Simulation summary

rVV10 predicts that monoclinic HfS3 (hafnium sulfide) (#11) has a cell volume V of 168.1 Å³ and a number of formula units Z of 2.
PET-OMAD-S (machine-learned potential) predicts that trigonal YSc2Al3N6 (yttrium scandium aluminum nitride) (#156) has a cell volume V of 122.6 Å³ and a number of formula units Z of 1.
GGA-PBEsol predicts that sulvanite Cu3VS4 has a cell volume V of 149.4 Å³, a number of formula units Z of 1 and a volume per atom of 18.68 Å³.
GGA-PBEsol predicts that Sn6SiO8 (P63mc) has a cell volume V of 538.4 Å³ and a number of atoms in the cell of 30.
HISS gives O1-LiTiS2 a cell volume V of 62.02 Å³ and a number of formula units Z of 1.
PET-OMat-S (machine-learned potential) gives orthorhombic intermetallic VCrFe10Pd4 (#65) (remark: doubtful: it relaxed to a cell whose proportions differ from the given one's by over 8%) a cell volume V (Z = 2) of 408.5 Å³.
r2SCAN+SOC gives orthorhombic Ti3VSiC2 (#63) a cell volume V of 341.0 Å³ and a number of atoms in the cell of 28.
GGA-PBE gives monoclinic Na3InF6 (sodium indium fluoride) (#14) a cell volume V (20 atoms) of 287.9 Å³.
PET-OMAD-S (machine-learned potential) gives trigonal SrCdAl2Sb (strontium cadmium aluminum antimonide) (#156) a cell volume V (5 atoms) of 135.0 Å³.
r²SCAN predicts that hexagonal Zr2N2Se (#194) has a cell volume V of 153.2 Å³ and a number of atoms in the cell of 10.
r2SCAN+rVV10 predicts that PtHgSb (F-43m) has a cell volume V of 266.3 Å³ and a number of formula units Z of 4.
r²SCAN predicts that rhombohedral intermetallic Ba2PtAl (#160) has a cell volume V (hexagonal axes) of 458.5 Å³, a number of atoms in the cell of 12 and a volume per atom of 38.21 Å³.
r2SCAN+rVV10 predicts that rhombohedral RbKHg2Br6 (rubidium potassium mercury bromide) (#146) has a cell volume V (hexagonal axes) of 973.5 Å³ and a number of formula units Z of 3.
r2SCAN+rVV10 gives orthorhombic Rb3VSe3S (#62) a cell volume V (32 atoms) of 1029 Å³.
r2SCAN+rVV10 predicts that Ba2AuCuAs2 (Amm2) has a cell volume V (Z = 2) of 312.2 Å³.
vdW-DF predicts that tetragonal LuGaH4F2 (#139) has a cell volume V (Z = 2) of 245.5 Å³.
rev-vdW-DF2 predicts that monoclinic Ge4SSe3 (#8) has a cell volume V (32 atoms) of 728.7 Å³ and a volume per atom of 22.77 Å³.
GGA-PBEsol gives orthorhombic intermetallic RuAl2 (#62) a cell volume V of 165.7 Å³ and a number of atoms in the cell of 12.
r2SCAN+rVV10 gives rhombohedral Zr2PdN (zirconium palladium nitride) (#160) a cell volume V (hexagonal axes) of 186.9 Å³ and a number of formula units Z of 3.
r²SCAN predicts that monoclinic Sr4SiGeF16 (#12) has a cell volume V of 636.3 Å³ and a number of formula units Z of 2.
GGA-PBE gives orthorhombic Sc2TaReC4 (scandium tantalum rhenium carbide) (#71) a cell volume V of 182.7 Å³ and a number of formula units Z of 2.
r2SCAN+D3(BJ) gives trigonal TiZr3S4Se4 (#156) a cell volume V of 279.4 Å³, a number of formula units Z of 1 and a volume per atom of 23.28 Å³.
EAM (force field) gives tetragonal intermetallic Fe2Co3Pt (#99) (remark: doubtful: it relaxed to a cell whose proportions differ from the given one's by over 8%) a cell volume V of 68.89 Å³, a number of atoms in the cell of 6 and a volume per atom of 11.48 Å³.
AFQMC gives rocksalt SrO (#225) a cell volume V (8 atoms) of 136.8 Å³ and a volume per atom of 17.10 Å³.